DFT results

Within DFT (PBEsol), Hf5In (Cmmm, no. 65) is found to have a unit cell volume of 254.2 Å³, a number of formula units Z of 2 and a volume per atom of 21.19 Å³.
LaY3S4 (Pm-3m, no. 221) was studied in DFT (r2SCAN), where its unit cell volume (8 atoms) equals 178.5 Å³.
Cs4Cd3PbBr12 (Im-3m, no. 229) was studied in DFT (r2SCAN), where its unit cell volume equals 1434 Å³ and its number of formula units Z equals 2.
KNaTe (Pnma, no. 62) was studied in DFT (r2SCAN), where its unit cell volume (Z = 4) equals 406.7 Å³ and its volume per atom equals 33.89 Å³.
Within rev-vdW-DF2, NiC2N2S2 (C2/m, no. 12) is found to have a unit cell volume of 217.5 Å³, a number of atoms in the cell of 14 and a volume per atom of 15.54 Å³.
TiIn2 (I4/mmm) was studied in r2SCAN+SOC, where its unit cell volume (6 atoms) equals 126.4 Å³.
Within DFT (LDA), C4H4I2HgN2 (C2/c, no. 15) (remark: doubtful: it relaxed to a cell whose proportions differ from the given one's by over 8%) is found to have a unit cell volume of 792.2 Å³ and a number of formula units Z of 4.
Within DFT (r2SCAN), Cd2SnSiAs4 (I-4) is found to have a unit cell volume of 418.0 Å³ and a number of formula units Z of 2.
MnIr2Ni6 (P-1, no. 2) was studied in PET-OMat-S (machine-learned potential) (remark: not the ground state), where its unit cell volume (Z = 1) equals 106.6 Å³ and its volume per atom equals 11.84 Å³.
tausonite (strontium titanium oxide) was studied in DFT (LDA), where its unit cell volume equals 57.12 Å³, its number of formula units Z equals 1 and its volume per atom equals 11.42 Å³.
Within r2SCANh, rhombohedral PbNb2O6 (R3m) is found to have a unit cell volume (hexagonal axes) of 1108 Å³ and a number of formula units Z of 9.
ZrHf4N5 (I4/mmm, no. 139) was studied in DFT (PBE), where its unit cell volume equals 235.9 Å³ and its number of formula units Z equals 2.